DFT results

- LiVO3 (C2/m, #12): r²SCAN+rVV10 net magnetisation 0.00 μB per formula unit